formula; space group; functional; Ni²⁺ ³T_2 absorption band energy [eV]; Ni²⁺ ³T_1(F) absorption band energy [eV]; Ni²⁺ ³T_1(P) band position [eV]
Na3Zn2SbO6; C2/m; NEVPT2; 1.06; 1.79; 3.37